Computed values

YZr2F11 (No. 72) by r²SCAN → average on-site IFC (Y) 236 N/m, average on-site IFC (Zr) 473 N/m, average on-site IFC (F) 124 N/m
ferric selenide (No. 12) by r²SCAN → average on-site IFC (Fe) 71 N/m, average on-site IFC (Se) 96 N/m
MgIn2Te4 (R-3m) by r2SCAN+rVV10 → average on-site IFC (Mg) 61 N/m, average on-site IFC (In) 114 N/m, average on-site IFC (Te) 91 N/m
Sr3CoON2 (No. 123) by r²SCAN → average on-site IFC (Sr) 107 N/m, average on-site IFC (Co) 251 N/m, average on-site IFC (O) 76 N/m, average on-site IFC (N) 173 N/m
Sc3ZrO6 (No. 11) by r²SCAN → average on-site IFC (Sc) 248 N/m, average on-site IFC (Zr) 240 N/m, average on-site IFC (O) 188 N/m
TiSnO3 (No. 11) by r2SCAN+rVV10 → average on-site IFC (Ti) 449 N/m, average on-site IFC (Sn) 140 N/m, average on-site IFC (O) 196 N/m
Co(CH4N2S)2(SCN)2 (No. 2) by r2SCAN+rVV10 → average on-site IFC (Co) 114 N/m, average on-site IFC (C) 772 N/m, average on-site IFC (N) 789 N/m, average on-site IFC (H) 262 N/m, average on-site IFC (S) 218 N/m
ScAlWO6 (P-31c) by r²SCAN → average on-site IFC (Sc) 187 N/m, average on-site IFC (Al) 303 N/m, average on-site IFC (W) 636 N/m, average on-site IFC (O) 249 N/m
NiSi2P3 (Imm2) by r²SCAN → average on-site IFC (Ni) 168 N/m, average on-site IFC (Si) 233 N/m, average on-site IFC (P) 225 N/m
CaV2O(PO4)2 (Pnma) by r2SCAN+U → average on-site IFC (Ca) 108 N/m, average on-site IFC (V) 326 N/m, average on-site IFC (P) 1023 N/m, average on-site IFC (O) 338 N/m
double perovskite Gd2ZnTiO6 by r²SCAN → average on-site IFC (Gd) 210 N/m, average on-site IFC (Zn) 136 N/m, average on-site IFC (Ti) 333 N/m, average on-site IFC (O) 174 N/m
SrNi2P4 (No. 70) by r²SCAN → average on-site IFC (Sr) 71 N/m, average on-site IFC (Ni) 149 N/m, average on-site IFC (P) 184 N/m
UWB4 (No. 65) by r²SCAN → average on-site IFC (U) 261 N/m, average on-site IFC (W) 323 N/m, average on-site IFC (B) 242 N/m
NdTm3S6 (No. 11) by r²SCAN → average on-site IFC (Nd) 121 N/m, average on-site IFC (Tm) 140 N/m, average on-site IFC (S) 115 N/m
Ba2MnZrO6 (No. 225) by r2SCAN+U → average on-site IFC (Ba) 132 N/m, average on-site IFC (Mn) 377 N/m, average on-site IFC (Zr) 320 N/m, average on-site IFC (O) 166 N/m
K3B6O10Br (No. 160) by r²SCAN → average on-site IFC (K) 44 N/m, average on-site IFC (B) 593 N/m, average on-site IFC (O) 439 N/m, average on-site IFC (Br) 30 N/m
ordered Mg0.75Cd0.25S (No. 215) by r²SCAN → average on-site IFC (Mg) 111 N/m, average on-site IFC (Cd) 100 N/m, average on-site IFC (S) 127 N/m
rubidium disulfide (No. 71) by r2SCAN+rVV10 → average on-site IFC (Rb) 34 N/m, average on-site IFC (S) 99 N/m
YBO3 (Cmcm) by r²SCAN → average on-site IFC (Y) 233 N/m, average on-site IFC (B) 484 N/m, average on-site IFC (O) 310 N/m
Ba2Bi2O2S3 (C2/m) by r2SCAN+rVV10 → average on-site IFC (Ba) 96 N/m, average on-site IFC (Bi) 160 N/m, average on-site IFC (O) 144 N/m, average on-site IFC (S) 66 N/m
Sr2MgWO6 (I4/m) by r²SCAN → average on-site IFC (Sr) 100 N/m, average on-site IFC (Mg) 182 N/m, average on-site IFC (W) 655 N/m, average on-site IFC (O) 212 N/m
Sr2La2O5 (No. 64) by r²SCAN → average on-site IFC (Sr) 115 N/m, average on-site IFC (La) 205 N/m, average on-site IFC (O) 103 N/m
magnesium telluromolybdate (No. 18) by r2SCAN+rVV10 → average on-site IFC (Mg) 136 N/m, average on-site IFC (Mo) 907 N/m, average on-site IFC (Te) 424 N/m, average on-site IFC (O) 246 N/m
cesium hexafluorostannate (No. 164) by r²SCAN → average on-site IFC (Cs) 34 N/m, average on-site IFC (Sn) 573 N/m, average on-site IFC (F) 115 N/m